Calculated properties

Calculations on CuMg2InSe4 (space group Pmn21) (temperature: 300) with r2SCAN yield a lattice thermal conductivity κ_L in the c direction at 300 K from the phonon BTE with the r2SCAN functional of 5.42 W/m·K.
Calculations on Heusler Ni2CuSn ([110] axis strained uniaxially by +3%) with r2SCAN yield a ρ_calc of 9.581 g/cm³, an average nearest-neighbor distance ⟨d_NN⟩ of 2.562 Å, a shortest Sn nearest-neighbour distance of 2.564 Å, a longest Sn bond length in the first coordination shell of 2.572 Å and a mean transverse strain ε_trans of -1.241 %.